Calculated properties

Task: estimate the GGA-PBEsol result for rhombohedral Hf2CO (space group R3m, rhombohedral) (at the lattice parameters of Hf2CN) (remark: doubtful).
Answer: Fermi velocity averaged over the Fermi surface 3.785 10⁵ m/s

Q: What does GGA-PBE give for orthorhombic Y4Sc8In4CN15 (space group Fmm2, orthorhombic)?
A: The unit-cell edge length a is 9.381 Å, the b lattice parameter is 9.390 Å and the lattice parameter c is 18.66 Å.

Task: estimate the r²SCAN with spin-orbit coupling result for monoclinic RbCuH2 (space group C2/c, monoclinic) (temperature: 600, doping: 21).
Answer: inertial (conductivity) effective mass at 10²¹ electrons/cm³ and 600 K 0.53 m_e, power factor S²σ at optimal electron doping at 600 K for a relaxation time of 10 fs 16.5 μW/(cm K²), maximum n-type power factor along the best axis at 600 K (τ = 10 fs) 25.8 μW/(cm K²), m*_cond (p = 10²¹ cm⁻³, T = 600 K) 1.75 m_e, power factor S²σ at optimal hole doping at 600 K for a relaxation time of 10 fs 44.7 μW/(cm K²) and maximum p-type power factor along the best axis at 600 K (τ = 10 fs) 126.8 μW/(cm K²)

Task: estimate the GGA-PBEsol result for tetragonal ordered NaAgBr1.5Cl0.5 (space group P4/mmm, tetragonal).
Answer: formation energy from the elements -0.95 eV/atom

Task: estimate the GGA-PBE result for cubic CaAu5 (space group F-43m, cubic) (remark: doubtful: it includes the strain energy of another functional's geometry).
Answer: formation energy from the elements -0.42 eV/atom

Q: What does HSE give for monoclinic HfSnS4 (space group P2/m, monoclinic)?
A: The calculated VBM–CBM gap is 0.85 eV.

Task: estimate the optB86b-vdW result for monoclinic Hf2Zr2CN3 (space group C2/m, monoclinic) (m/n superlattice, m = 2, n = 2).
Answer: D(E) averaged from about 0.4 eV below to about 0.4 eV above E_F 0.282 states/eV per atom

Task: estimate the r²SCAN result for orthorhombic Gd2Re2Al (space group Immm, orthorhombic).
Answer: mean atomic volume 21.5 Å³/atom

Task: estimate the r²SCAN result for Mg2In2Pb (space group I4/mmm).
Answer: density 6.53 g/cc, energy above the lowest-energy combination of other phases 48 meV atom⁻¹, atomisation energy per atom 2.27 eV/atom and density of states at the Fermi level 0.41 per eV per atom

Task: estimate the PBE+D3(BJ) result for tetragonal Ta2Se (space group P4/nmm, tetragonal).
Answer: D(E) averaged from about 0.4 eV below to about 0.4 eV above E_F 0.529 states/eV per atom

Q: What does r²SCAN give for orthorhombic BaCuScSe3 (space group Cmcm, orthorhombic)?
A: The density is 5.53 g/cc, the energy above the lowest-energy combination of other phases is -56 meV atom⁻¹ and the atomisation energy per atom is 4.66 eV/atom.

Task: estimate the GGA-PBEsol result for TiWAl2 (space group P4/mmm) (on the lattice of TiCuAl2) (remark: without LO-TO splitting).
Answer: ω_max(Γ) 396 cm-1

Q: What does r²SCAN+rVV10 give for tetragonal CsCuCd2Se3 (space group P4_2/mmc, tetragonal)?
A: The density is 5.56 g/cc, the energy above the lowest-energy combination of other phases is 66 meV atom⁻¹ and the atomisation energy per atom is 2.99 eV/atom.

Q: What does r²SCAN+rVV10 give for tetragonal Tl2PtTiSe4 (space group I4/mcm, tetragonal)?
A: The density is 7.81 g/cc, the energy above the lowest-energy combination of other phases is 52 meV atom⁻¹ and the atomisation energy per atom is 4.06 eV/atom.

Task: estimate the DFT-LDA result for orthorhombic Li5Mg3 (space group Cmmm, orthorhombic).
Answer: incompressibility 25 GPa

Task: estimate the r²SCAN result for rhombohedral TaVMoC2 (space group R3m, rhombohedral).
Answer: lowest zone-center optical phonon frequency (negative if imaginary) 107.5 cm-1

Task: estimate the r²SCAN+rVV10 result for monoclinic Zn(NH3)CN2 (space group P2_1/c, monoclinic).
Answer: mean atomic volume 10.2 Å³/atom

Q: What does r²SCAN+U+rVV10 give for monoclinic Na3GdMn2O6 (space group C2/m, monoclinic)?
A: The density is 5.06 g/cc and the energy above the lowest-energy combination of other phases is 76 meV atom⁻¹.

Q: What does GFN1-xTB (tight binding) give for hcp Ag ((0001)-plane biaxial strain: -0.5%)?
A: The lowest zone-center optical phonon frequency (negative if imaginary) is 63.45 cm-1.

Q: What does r²SCAN give for orthorhombic NiHgIn4 (space group Cmmm, orthorhombic) (spin polarisation off)?
A: The density is 8.46 g/cc, the atomisation energy per atom is 2.51 eV/atom and the density of states at the Fermi level is 0.296 per eV per atom.

Q: What does GGA-PBE give for GaAlNP (space group Pmm2) (remark: doubtful)?
A: The D(E) averaged from about 0.2 eV below to about 0.2 eV above E_F is 0.034 states/eV per atom.

Task: estimate the r²SCAN result for rhombohedral ordered Mg0.5Zn0.5O (space group R-3m, rhombohedral).
Answer: electron effective mass 0.31 m_e

Q: What does r²SCAN give for cubic NiBeAs (space group F-43m, cubic)?
A: The r2SCAN resistivity of a square wire of width 8 nm at 300 K is 27.2 μΩ cm.

Q: What does PET-OMAD-S (machine-learned potential) give for ScInN2 (space group R3m)?
A: The G_VRH is 45.74 GPa, the Hill-averaged Young's modulus is 123.4 GPa, the second-order elastic constant C11 is 215.7 GPa, the second-order elastic constant C12 is 105.8 GPa, the second-order elastic constant C13 is 89.77 GPa and the second-order elastic constant C33 is 226.9 GPa.